We ran r2SCAN+U on CrW3(PO4)6 (P1) and found that its conventional cell volume is 462.7 Å³ and its number of atoms in the cell is 34. When Ge3Si (P21/m) is calculated with PET-OMAD-S (machine-learned potential), the conventional cell volume is 175.8 Å³, the number of formula units Z is 2 and the volume per atom is 21.97 Å³. When body-centered cubic Ag<sub>3</sub>PO<sub>4</sub> is calculated with HSE06, the conventional cell volume is 223.4 Å³ and the number of atoms in the cell is 16. We ran r2SCAN on Si<sub>12</sub>O<sub>23</sub> (P1) and found that its conventional cell volume (35 atoms) is 514.1 Å³. We ran r2SCAN on Ca<sub>2</sub>LaYCu<sub>2</sub>Se<sub>6</sub> (Pm) and found that its conventional cell volume (12 atoms) is 300.9 Å³. When PbGeO3 (Cm) is calculated with PET-OMAD-S (machine-learned potential), the conventional cell volume is 304.2 Å³ and the number of formula units Z is 4. When Na<sub>3</sub>Ag<sub>3</sub>ZnF<sub>8</sub> (R-3m) is calculated with r2SCAN, the conventional cell volume (hexagonal axes, 45 atoms) is 630.9 Å³. When NaTaO2(OH)2 (Fdd2) is calculated with r2SCAN+rVV10, the conventional cell volume (Z = 8) is 609.9 Å³.